PBE+U gives Mn2 Na3 O6 Pd1 (space group C2/m) a volume of the unit cell (Z = 2) of 277.0 Å³ and a volume per atom of 11.54 Å³.
BEEF-vdW gives Hf1 S3 Se3 Zr2 (space group Cm) a unit-cell volume of 471.3 Å³ and a number of formula units Z of 2.
SevenNet-l3i5 (machine-learned potential) predicts that Hf2ZrSnO8 (space group I-42m) has a unit-cell volume of 279.0 Å³, a number of atoms in the cell of 24 and a volume per atom of 11.63 Å³.
DFT (LDA) gives Ni2 Ti1 Zr1 (space group Fm-3m) a cell volume of 226.0 Å³, a number of formula units Z of 4 and a volume per atom of 14.12 Å³.
PET-OMat-S (machine-learned potential) predicts that Y3Ag2Ga (space group P4/mmm) has a unit cell volume of 142.5 Å³, a number of formula units Z of 1 and a volume per atom of 23.76 Å³.
DFT-PBE gives ScRhSn (space group Pnma) a unit cell volume (12 atoms) of 236.3 Å³ and a volume per atom of 19.69 Å³.
DFT-PBE predicts that SrPdSi3 (space group I4mm) has a unit cell volume of 188.7 Å³ and a number of atoms in the cell of 10.
DFT-r2SCAN gives Cu2 Nb1 Rh2 W1 (space group Imm2) a unit cell volume (Z = 2) of 168.7 Å³ and a volume per atom of 14.06 Å³.
DFT-r2SCAN gives actinium(III) fluoride (AcF3) (space group P6_3/m) a unit cell volume (8 atoms) of 148.6 Å³.
DFT-r2SCAN gives UAl3 (space group Pm-3m) (remark: not the ground state) a cell volume V of 78.54 Å³ and a number of atoms in the cell of 4.
DFT-r2SCAN gives Ga3 Sc4 Zn1 (space group R-3m) a volume of the conventional unit cell (hexagonal axes) of 445.2 Å³ and a number of formula units Z of 3.
DFT-PBE predicts that trigonal platinum dibismuthide (space group P31m) has a cell volume V (9 atoms) of 244.4 Å³ and a volume per atom of 27.16 Å³.
r²SCAN+U gives F6 Mg1 Mn1 Rb2 (space group P4/mmm) a unit-cell volume of 142.9 Å³, a number of formula units Z of 1 and a volume per atom of 14.29 Å³.
DFT-r2SCAN predicts that Cd1 Ir1 Sc2 (space group Pmmm) has a conventional cell volume of 76.64 Å³ and a number of atoms in the cell of 4.
PET-OMAD-S (machine-learned potential) gives Co2CuPtAl4 (space group P1) a unit cell volume of 101.8 Å³, a number of atoms in the cell of 8 and a volume per atom of 12.72 Å³.
PET-OMat-S (machine-learned potential) predicts that CaCO3 (space group Pnma) has a volume of the unit cell (Z = 4) of 258.0 Å³.
MS0 predicts that Ga1 O3 Y1 (space group R-3c) has a unit cell volume (hexagonal axes, 30 atoms) of 330.8 Å³.
DFT-r2SCAN predicts that CaAg2In (space group Fm-3m) has a volume of the unit cell (16 atoms) of 343.6 Å³.
r²SCAN+rVV10 gives Cr1 Nb1 O7 Y1 (space group P2_1/c) a conventional cell volume (Z = 4) of 547.2 Å³.
DFT-r2SCAN predicts that YIr (space group Cmcm) has a volume of the unit cell of 173.4 Å³ and a number of atoms in the cell of 8.
SG4 predicts that Cl1 La3 O4 (space group P4/mmm) has a cell volume V (8 atoms) of 151.1 Å³.
DFT-HSE06 predicts that La4SiGe3 (space group Cm) has a cell volume V of 425.8 Å³, a number of formula units Z of 2 and a volume per atom of 26.61 Å³.
DFT-HSE06 gives zirconium oxide (ZrO2) (space group C2/m) a cell volume V of 266.4 Å³ and a number of atoms in the cell of 18.
r²SCAN+rVV10 predicts that hexagonal gallium monotelluride has a unit cell volume of 244.6 Å³ and a number of formula units Z of 4.
r²SCAN+rVV10 predicts that Br4 I2 Se1 Tl2 (space group I4/m) has a unit cell volume of 588.2 Å³ and a number of formula units Z of 2.
DFT-r2SCAN predicts that ZrNb3C2N2 (space group P3m1) has a unit cell volume of 90.23 Å³ and a number of formula units Z of 1.
DFT-PBE predicts that Ge3 Hf1 O8 (space group Pmmm) has a unit cell volume (12 atoms) of 127.0 Å³.
DFT-PBEsol gives N2 Se1 Ti2 (space group C2/m) a volume of the unit cell (10 atoms) of 125.6 Å³ and a volume per atom of 12.56 Å³.
DFT-PBEsol gives Ba1 Fe1 I1 O6 (space group P312) (remark: not the ground state) a unit cell volume of 135.3 Å³ and a number of atoms in the cell of 9.
DFT-PBEsol predicts that Hf1 O6 Ru1 Sr2 (space group P4/mmm) (remark: not the ground state) has a unit-cell volume of 128.7 Å³ and a number of atoms in the cell of 10.
PET-OMAD-S (machine-learned potential) gives B1 Ga1 N1 P1 (space group Pmc2_1) a conventional cell volume of 93.28 Å³ and a number of atoms in the cell of 8.
vdW-DF-cx predicts that KHf2N3 (space group P-3m1) has a cell volume V of 81.86 Å³ and a number of atoms in the cell of 6.